Calculated properties

RbPaSe2S (space group P4/mmm)
functional: r²SCAN+rVV10
energy offset between the first and second valence bands: 0.10 eV

SrMgZn10 (space group Pmmm)
functional: DFT (r2SCAN)
Vzz at the Mg nucleus: 1.01 ×10²¹ V/m²
asymmetry parameter of the electric field gradient at Mg: 0.23
magnitude of CQ(Mg): 4.87 MHz
highest NQR transition frequency for Mg: 1.45 MHz